Computed values

With WC, we obtain for ceria (CeO2) (Fm-3m) (-1.5% biaxial strain in the (001) plane) an E_strain of 7.809 meV/atom and a mean in-plane stress (negative in compression) of -6.223 GPa. Calculations on cubic Rb2Se (+2.4% (001) biaxial strain) with PET-MAD-S 1.6 (machine-learned potential) yield an E_strain of 4.162 meV/atom and a mean in-plane stress (negative in compression) of 0.649 GPa. Calculations on GaSb (-2.4% (001) biaxial strain) with PET-OMAD-S (machine-learned potential) yield an E_strain of 7.659 meV/atom and a mean in-plane stress (negative in compression) of -1.846 GPa. With optB88-vdW, we obtain for cristobalite-type BPO4 (I-4) (+1.5% (100) biaxial strain) an E_strain of 2.998 meV/atom and a mean in-plane stress (negative in compression) of 3.023 GPa. With PET-OMat-S (machine-learned potential), we obtain for γ-ZrH (P4_2/mmc) (applied [001]–[100] shear of +0.75%) an E_strain of 0.135 meV/atom and a shear stress of 0.364 GPa. Calculations on zinc-blende AlAs (F-43m) (-0.8% biaxial strain in the (111) plane) with PET-MAD-S 1.6 (machine-learned potential) yield an E_strain of 1.375 meV/atom and a mean in-plane stress (negative in compression) of -1.244 GPa. Calculations on RbLaTiO4 (I4mm) (under biaxial strain of -2.4% in the (100) plane, other dimensions fixed) with GGA-PBEsol yield an E_strain of 10.47 meV/atom and a mean in-plane stress (negative in compression) of -4.245 GPa. With PET-OMat-S (machine-learned potential), we obtain for 3C-SiC (F-43m) (-2% uniaxial strain along [110]) an E_strain of 6.321 meV/atom and a uniaxial stress (tension positive) of -9.686 GPa. With r2SCAN meta-GGA, we obtain for galena (PbS) (Fm-3m) (-1.5% (111) biaxial strain) an E_strain of 3.288 meV/atom and a mean in-plane stress (negative in compression) of -1.304 GPa. Calculations on ordered AlAs0.5Sb0.5 (P-4m2) (+1.2% strain applied along the [001] axis) with PET-OMat-S (machine-learned potential) yield an E_strain of 0.678 meV/atom and a uniaxial stress (tension positive) of 0.707 GPa. With RPBE, we obtain for fluorite-type AuIn2 (+3% (111) biaxial strain) (remark: doubtful) an E_strain of 11.18 meV/atom. With MEAM (force field), we obtain for Pd (-1% (001) biaxial strain) an E_strain of 1.430 meV/atom and a mean in-plane stress (negative in compression) of -1.605 GPa. With GGA-PBEsol, we obtain for α-Mg3Sb2 (-0.5% strain applied along the [11-20] axis) an E_strain of 0.108 meV/atom and a uniaxial stress (tension positive) of -0.262 GPa. With GGA-PBEsol, we obtain for PbTiO3 (P4mm) (+1% (001) biaxial strain) an E_strain of 1.278 meV/atom and a mean in-plane stress (negative in compression) of 1.738 GPa. Calculations on Al (Fm-3m) (+1.5% biaxial strain in the (001) plane) with r2SCAN meta-GGA (remark: doubtful: the k-mesh, or the interpolation on it, may be too coarse) yield an E_strain of 4.643 meV/atom and a mean in-plane stress (negative in compression) of 2.911 GPa. With Stillinger-Weber (force field), we obtain for an atomically thin sheet of ordered W0.5Mo0.5S2 (+3% in-plane uniaxial strain perpendicular to the shortest lattice vector, other dimensions fixed) an E_strain of 8.792 meV/atom and a uniaxial stress (tension positive) of 3.248 N/m. Calculations on Zr2Ag (I4/mmm) (-0.75% (001) biaxial strain) with EAM (force field) (remark: doubtful: it relaxed to a cell whose proportions differ from the given one's by over 8%) yield an E_strain of 0.144 meV/atom and a mean in-plane stress (negative in compression) of -0.143 GPa. With DFT-LDA, we obtain for SnMoS4 (P-6m2) (+1% biaxial strain in the (0001) plane) an E_strain of 2.657 meV/atom and a mean in-plane stress (negative in compression) of 2.338 GPa. Calculations on SiGe (Imm2) (-0.5% biaxial strain in the (010) plane) with GFN1-xTB (tight binding) yield an E_strain of 0.537 meV/atom and a mean in-plane stress (negative in compression) of -0.742 GPa. With PBE+D3, we obtain for ordered Ga0.5Al0.5Sb (P-4m2) (+2.4% (001) biaxial strain) an E_strain of 8.366 meV/atom and a mean in-plane stress (negative in compression) of 1.798 GPa. Calculations on CaAlSiH (P3m1) (-3% biaxial strain in the (0001) plane) with PET-OMAD-S (machine-learned potential) yield an E_strain of 16.51 meV/atom and a mean in-plane stress (negative in compression) of -5.358 GPa. Calculations on ZnHgSSe (Pmm2) (+3% (001) biaxial strain) with revPBE yield an E_strain of 7.374 meV/atom and a mean in-plane stress (negative in compression) of 1.527 GPa. Calculations on B2PSb (R3m) (+1.5% strain applied along the [0001] axis) with PBE+D3 yield an E_strain of 3.033 meV/atom and a uniaxial stress (tension positive) of 4.415 GPa.